{"formula": "Al3FO4", "sg": "Cc", "xc": "DFT-r2SCAN", "switching energy barrier ΔE (upper limit) [meV per atom]": 197, "upper limit on the depth of the polar energy well [meV per atom]": 72.6, "upper bound on the theoretical polarization switching field [MV/cm]": 65.1, "energy of the nonpolar reference structure relative to the polar phase [meV per atom]": 197}